DFT results

r²SCAN+U gives γ-NiB₄O₇ an electron band mass of 3.20 m_e.
r²SCAN gives V₂ScGdO₈ [I4̄m2] a heat of formation of -3.17 eV per atom.
r²SCAN predicts that Au₄SrBa₄ [C2/m] has a C44 of 9.4 GPa, a C55 of 11.7 GPa, a C66 of 14.5 GPa, a C15 of 0.1 GPa, a C25 of -3.1 GPa and a C35 of 6.4 GPa.
r²SCAN+rVV10 predicts that PuTlBr₆ [R3̄] has a 4p-projected electron count per Br site in the occupied bands of 5.1 and a DOS-weighted average of E − E_VBM over occupied Br 4p states of -1.31 eV.
r²SCAN predicts that the (0 2 3̄) face of Ge₇Si₂₅ [P1] (terminated by Ge₂Si₁₄ over Ge₅Si₁₁, from the bulk band edges) has a surface electron affinity (EA) of 4.27 eV.
r²SCAN+rVV10 with HSE06 band edges predicts that a TiCoSb (110) (F4̄3m)/MgO (100) (Fm3̄m) junction, coincidence cell 2 has a valence band step from MgO to TiCoSb of 3.48 eV and a conduction band step from MgO to TiCoSb of -1.81 eV.
r²SCAN gives Ba2Ag3AuIn4 [P-4m2] a real relative permittivity (n² − k²) at 633 nm of -13 and an imaginary part of the dielectric function at 633 nm of 13.
r²SCAN+SOC gives holes in ZrSiO4 [I41/amd] an absolute Seebeck coefficient S(T = 900 K) at doping level N = 1e+18 cm⁻³ of 823 μV K⁻¹, an absolute Seebeck coefficient S(T = 900 K) at doping level N = 1e+19 cm⁻³ of 625 μV K⁻¹, an absolute Seebeck coefficient S(T = 900 K) at doping level N = 1e+20 cm⁻³ of 428 μV K⁻¹ and an absolute Seebeck coefficient S(T = 900 K) at doping level N = 1e+21 cm⁻³ of 243 μV K⁻¹.
r²SCAN with HSE06 band edges predicts that Bi vacancy in Ba2LaBiO6 [C2/m] (in the growth that favours it most) has a charge-state -5 formation energy (EF at the VB maximum) of 17.66 eV.
r²SCAN+rVV10 gives NaCs₂SbBr₆ [Fm3̄m] a V/N of 35.5 Å³ per atom.
r²SCAN predicts that AlCu₄Sr [Cmmm] has a calculated density of 6.22 g/cm³, an energy above the convex hull of competing phases of 39 meV per atom, an E_coh of 3.63 eV per atom and a N(EF) of 0.45 per eV per atom.
r²SCAN gives RhMg₂Te [Cmcm] an interband contribution to ε2 at 3 eV of 8.4 and an interband contribution to ε2 at 5 eV of 8.8.
DFT-LDA predicts that Cu₃Hg₂Ti [P3̄m1] has a N(E) within ~0.2 eV of EF of 0.656 states/eV per atom.
r²SCAN+rVV10 with HSE06 band edges gives CdAs₂ (110) (I4₁22) with an Al (111) (Fm3̄m) overlayer (remark: this method failed a lab check: a barrier's change between two metals on one substrate) an n-type Schottky barrier height of 0.165 eV and a p-type Schottky barrier height of 0.745 eV.
r²SCAN gives Ag₂Mg₃Ca₂ [C2/m] a hyperbolic bandwidth of 0.00 eV and an average interband dielectric loss factor ε″ over the 800–2500 nm band of 41.
r²SCAN predicts that Mg₄P₆N₁₂Se [I4̄3m] has an EFG Vzz (Mg) of -0.076 ×10²¹ V/m², an electric field gradient asymmetry η at the magnesium nucleus of 0.00, a Mg NQCC (absolute value) of 0.368 MHz, a highest NQR transition frequency for Mg of 0.110 MHz, an EFG Vzz (P) of -0.87 ×10²¹ V/m² and an electric field gradient asymmetry η at the phosphorus nucleus of 0.00.